DFT results

compound	symmetry	theory	remark	result
AuAg6In2	C2/m	HSE06 hybrid DFT	-	volume of the unit cell (18 atoms) 333.7 Å³
Ni5Pd3Cu4Sn4	Pmmm	DFT (PBEsol)	-	volume of the unit cell (Z = 1) 219.6 Å³
B2 RhGa	Pm-3m	AM05	-	volume of the unit cell (2 atoms) 26.76 Å³
MnTlSn	I4mm	r2SCAN meta-GGA	doubtful: it relaxed to a cell whose proportions differ from the given one's by over 8%	volume of the unit cell 143.9 Å³; number of formula units Z 2
CaInUCl6	P-31c	r²SCAN+U	-	volume of the unit cell (Z = 2) 601.9 Å³
BaZnIn	C2/m	PET-OMAD-S (machine-learned potential)	-	volume of the unit cell 333.2 Å³; number of atoms in the cell 12
Cu2MgO4	I41/amd	r²SCAN+U	-	volume of the unit cell (28 atoms) 313.0 Å³
LiCo3GeO8	R-3m	r2SCAN meta-GGA	-	volume of the unit cell (hexagonal axes) 395.5 Å³; number of formula units Z 3
Mn3Hg3S4Te2	P3m1	MACE-MPA-0 (machine-learned potential)	-	volume of the unit cell 333.9 Å³; number of formula units Z 1; volume per atom 27.82 Å³
Ba2Sc8Mg7Zr16C19	R-3m	r2SCAN meta-GGA	-	volume of the unit cell (hexagonal axes) 2775 Å³; number of atoms in the cell 156
MoN	P63/mmc	PET-MAD-S 1.6 (machine-learned potential)	-	volume of the unit cell (Z = 4) 80.01 Å³
TaW2Ge3Si3	I4mm	DFT (PBEsol)	-	volume of the unit cell (Z = 2) 259.6 Å³; volume per atom 14.42 Å³
CaMgZn2Al	I-4m2	DFT-LDA	-	volume of the unit cell 194.9 Å³; number of atoms in the cell 10
LaCo2B2	I4/mmm	MACE-MPA-0 (machine-learned potential)	-	volume of the unit cell 131.3 Å³; number of atoms in the cell 10
C12H10Cl2HgN2O4	P-1	HSE06+D3	-	volume of the unit cell 352.9 Å³; number of formula units Z 1
alpha-Ti	P63/mmc	EAM (force field)	-	volume of the unit cell 35.73 Å³; number of atoms in the cell 2
TbNiPdP2	I-4m2	r2SCAN meta-GGA	-	volume of the unit cell (Z = 2) 152.6 Å³
YCuAlP	P4/nmm	r²SCAN+rVV10	-	volume of the unit cell (8 atoms) 147.7 Å³
Mn2Ge	P63/mmc	OFR2	-	volume of the unit cell 74.40 Å³; number of formula units Z 2; volume per atom 12.40 Å³
HfAuSi2	P4/nmm	SevenNet-l3i5 (machine-learned potential)	-	volume of the unit cell (Z = 2) 134.7 Å³; volume per atom 16.84 Å³
CuTlO2	R-3m	rVV10+U	-	volume of the unit cell (hexagonal axes, Z = 3) 193.1 Å³; volume per atom 16.09 Å³
FeF4	Cmmm	r2SCAN meta-GGA	-	volume of the unit cell (10 atoms) 130.7 Å³
PtCu2	P-3m1	optB88-vdW	-	volume of the unit cell (Z = 1) 40.27 Å³
ZrSi4C5	I-4	HSEsol	-	volume of the unit cell (Z = 2) 224.1 Å³; volume per atom 11.20 Å³